Computed values

We ran r²SCAN+U on BaCo₂F₈Ni (space group P1̄) and found that its antiferromagnetic-to-paramagnetic transition temperature is 28 K, its T_MFA is 55 K, its Θ_CW is -35 K, its magnon bandwidth is 18 meV, its speed of the fastest magnons is 1.3 km s⁻¹ and its lowest spin-wave speed c_min is 0.49 km s⁻¹.

We ran r²SCAN+U on O₄WY (space group C2) and found that its antiferromagnetic-to-paramagnetic transition temperature is 15 K, its T_MFA is 31 K, its Θ_CW is -31 K, its magnon bandwidth is 8.6 meV, its speed of the fastest magnons is 5.7 km s⁻¹ and its lowest spin-wave speed c_min is 1.2 km s⁻¹.